{"formula": "monoclinic Cu2GeSe3(010) on top of cubic InSb(110)", "xc": "r2SCAN+rVV10 with HSE06 band edges", "valence band discontinuity ΔEv (positive if higher in Cu2GeSe3) [eV]": 0.06, "conduction band discontinuity ΔEc (positive if higher in Cu2GeSe3) [eV]": 0.45}
{"formula": "HgCdTe2", "sg": "R3m", "xc": "HSE06 + SOC", "intrinsic Seebeck coefficient along the a axis at 300 K [μV/K]": -436, "intrinsic Seebeck coefficient along the a axis at 600 K [μV/K]": -216, "intrinsic Seebeck coefficient along the a axis at 900 K [μV/K]": -149, "intrinsic c-axis thermopower at 300 K [μV/K]": -441, "intrinsic c-axis thermopower at 600 K [μV/K]": -210, "intrinsic c-axis thermopower at 900 K [μV/K]": -140}
{"formula": "weberite-type La3TaO7", "case": "missing oxygen atom, Wyckoff site 16h, x = 0.12, y = 0.32, z = 0.53, growth conditions giving the lowest defect formation energy", "xc": "r2SCAN with HSE06 band edges", "remark": "further charges may be stable; By its imaginary polar vibration the perfect crystal would distort at 0 K, and these numbers are for the undistorted form", "defect formation enthalpy with the Fermi energy at midgap [eV]": -1.83}
{"formula": "Co2RhNi3Zn6", "sg": "Immm", "xc": "HSE06", "cell volume per atom [A^3/atom]": 12.0}
{"formula": "cristobalite-type boron arsenate", "sg": "I-4", "case": "boron on the arsenic site, at the chemical potential limit most favorable to the defect", "xc": "r2SCAN with HSE06 band edges", "remark": "further charges may be stable", "defect formation enthalpy with the Fermi energy at midgap [eV]": 2.94}
{"formula": "HfGeSi2O8", "sg": "P3", "case": "-1.6% (0001) biaxial strain", "xc": "HSE06@PBE", "calculated VBM–CBM gap [eV]": 6.46}
{"formula": "AgMgGaSe3", "sg": "Cm", "case": "electron carriers", "xc": "HSE06 + SOC", "thermopower S with 1e+18 carriers/cm³ at 600 K [μV/K]": -356, "thermopower S with 1e+19 carriers/cm³ at 600 K [μV/K]": -172, "thermopower S with 1e+20 carriers/cm³ at 600 K [μV/K]": -59}
{"formula": "HfVN", "sg": "P4/nmm", "xc": "r²SCAN", "bare plasma frequency ωpl [eV]": 4.73, "root-mean-square Fermi velocity [×10⁵ m/s]": 5.83, "figure of merit ρ0λ [×10⁻¹⁶ Ω m²]": 13.4, "minimum plasma frequency [eV]": 4.61, "maximum plasma frequency [eV]": 4.95, "resistivity scaling figure of merit ρλ for the best axis [×10⁻¹⁶ Ω m²]": 12.5}
{"formula": "Hf3Mn8Ga", "sg": "P3m1", "xc": "r²SCAN", "Fermi-level DOS including spin-orbit effects [per eV per atom]": 0.62}
{"formula": "cubic Ti3AlC(100) deposited on orthorhombic Ca2Ge(100)", "xc": "r2SCAN+rVV10", "remark": "this method failed a lab check: work of separation", "separation work [J m⁻²]": 1.58}
{"formula": "Ba3Hf2TiO9 (01-11) surface", "sg": "P-3m1", "case": "Ba3O3 termination above Hf2TiO6, from the bulk band edges", "xc": "HSE06", "surface EA [eV]": 0.12}
{"formula": "DyAgCu4", "sg": "F-43m", "case": "+2% (111) biaxial strain", "xc": "PBEsol", "remark": "doubtful: the reference from which the result counts may be unsound", "energy relative to the unstrained structure [meV per atom]": -10.22}
{"formula": "CsMoH2Br8", "sg": "P-1", "xc": "r2SCAN+U+rVV10", "mean local plus induced spin moment per Mo atom [Bohr magnetons]": 1}
{"formula": "MgMnV2O6", "sg": "Cm", "xc": "r2SCAN+U", "average net Bader charge per Mg atom [e]": 1.76, "average net Bader charge per Mn atom [e]": 1.55, "average net Bader charge per V atom [e]": 2.13, "average net Bader charge per O atom [e]": -1.26}
{"formula": "Y3Rh2PtIn3", "sg": "P-62m", "xc": "r²SCAN", "per-atom electron population of the occupied Y(4d) states": 2.0, "occupied Y 4d band centre relative to EF [eV]": -2.36, "per-atom electron population of the occupied Rh(4d) states": 8.5, "occupied Rh 4d band centre relative to EF [eV]": -2.23, "per-atom electron population of the occupied Pt(5d) states": 9.0, "occupied Pt 5d band centre relative to EF [eV]": -3.51}
{"formula": "BaIrZn2In", "sg": "P4/mmm", "xc": "r²SCAN", "density of electronic states at εF [per eV per atom]": 0.44}